formula	space group	theory	result
FeCo₅Pt₆	Immm	r2SCAN meta-GGA	asymmetry parameter of the electric field gradient at Fe 0.50
BaSr₃Ca₉	Cc	r2SCAN meta-GGA	asymmetry parameter of the electric field gradient at Ba 0.56
HfPd4Pt4	I4/mmm	r2SCAN meta-GGA	asymmetry parameter of the electric field gradient at Hf 0.00; EFG Vzz (Pd) 2.66 ×10²¹ V/m²; asymmetry parameter of the electric field gradient at Pd 0.60
CeIr3B2	P6/mmm	r2SCAN meta-GGA	asymmetry parameter of the electric field gradient at B 0.00
Ba₂Cu₂Si	R3̄m	r2SCAN+rVV10	asymmetry parameter of the electric field gradient at Si 0.00
CaSc₂Pd₄Ga	R3̄m	r2SCAN meta-GGA	asymmetry parameter of the electric field gradient at Ga 0.00; size of the Ga NMR quadrupolar coupling CQ 13.3 MHz; highest-frequency Ga NQR line 6.65 MHz
W₂CoPt	I4/mmm	r2SCAN meta-GGA	asymmetry parameter of the electric field gradient at W 0.00
CoIrPt	I4mm	r2SCAN meta-GGA	asymmetry parameter of the electric field gradient at Co 0.00